We ran DFT-r2SCAN on GaPd2Mg3 (P4/mmm) and found that its plasma frequency is 7.01 eV, its rms Fermi velocity is 10.1 ×10⁵ m/s, its resistivity times mean free path is 10.7 ×10⁻¹⁶ Ω m², its lowest plasma frequency is 6.55 eV, its highest plasma frequency is 7.22 eV and its resistivity times mean free path along best axis is 9.81 ×10⁻¹⁶ Ω m².